As₂BaCaMg₂P₂Sr₂ (Cm) by PBEsol -> conduction-band effective mass 0.37 m_e
Fe₂Pd₃Pt₂ (Cmmm) by r2SCAN -> electronic density of states N(EF) with SO coupling 0.66 per eV per atom